Computed values

Calculations on CaSc2S4 (Pnma) with r2SCAN+rVV10 yield a total magnetization per formula unit of 0.00 Bohr magnetons.
With DFT-r2SCAN, we obtain for CoFe₄SiB₂ (I4/mcm) a net moment of 10.12 μB/formula unit.
Calculations on RuFe (R3̄m) with DFT-PBEsol (remark: not the ground state) yield a magnetic moment of 1.56 μB/formula unit.
With r2SCAN+rVV10, we obtain for InCuSiTe₄ (I4̄) a total magnetic moment per formula unit of 0.00 μB.
Calculations on B2 FeCo (Pm3̄m) with DFT (LDA) yield a net magnetisation of 4.44 μB per formula unit.
Calculations on Bi₃Pd₂YSr (P4̄m2) with DFT-r2SCAN yield a net magnetic moment of 0.00 μB/formula unit.
With optB86b-vdW, we obtain for NbOI2 (C2) a magnetic moment of 0.00 μB per formula unit.
Calculations on Co5Pt4 (I4/mmm) with DFT-PBEsol yield a total spin moment per formula unit of 10.31 μB.